Calculated properties

Ti5MoIr4 (P4/mmm) by r2SCAN meta-GGA → interband ε$_{2}$ averaged over 800–2500 nm 39
ScFeSr$_{2}$AsO$_{3}$ (P4/nmm, No. 129) by r2SCAN meta-GGA → principal component of the electric field gradient at the arsenic site -1.75 ×10²¹ V/m², (V$_{xx}$ − V$_{yy}$)/V$_{zz}$ at the As site 0.64, As quadrupolar coupling constant C$_{Q}$ (absolute value) 13.2 MHz, position of the highest-frequency peak in the arsenic NQR spectrum 7.03 MHz
Bi$_{2}$Na$_{8}$Se (Immm, No. 71) by r2SCAN+rVV10 → E$_{hull}$ 31 meV atom⁻¹, cohesive energy E$_{c}$ 2.20 eV atom⁻¹, ρ$_{calc}$ 3.75 g/cm³, formation energy per atom including spin-orbit coupling -0.661 eV atom⁻¹
SnTiO$_{4}$ (I4$_{1}$md, No. 109), Al$_\text{Ti}$ by r2SCAN with HSE06 band edges (remark: further charges may be stable) → number of unpaired electrons in the 0 charge state 1, number of unpaired electrons in the -1 charge state 0.00
Cd6S4SeTe (P3m1) by Stillinger-Weber (force field) → lowest optical phonon frequency at Γ (imaginary shown as negative) 36.28 cm^-1
CdIn2GeN4 (I-42m), electrons by HSE06+SOC → thermoelectric power at 600 K and a carrier density of 1e+18 cm⁻³ -311 μV/K, thermoelectric power at 600 K and a carrier density of 1e+19 cm⁻³ -137 μV/K, thermoelectric power at 600 K and a carrier density of 1e+20 cm⁻³ -43 μV/K
LiGeTe$_{2}$ (P$\bar{1}$, No. 2) by HSE06 hybrid DFT → calculated E$_{g}$ 1.1 eV
GeBiSbTe4, free-standing 2D crystal by PET-OMat-S (machine-learned potential) → ΔH$_{f}$ -0.1 eV atom⁻¹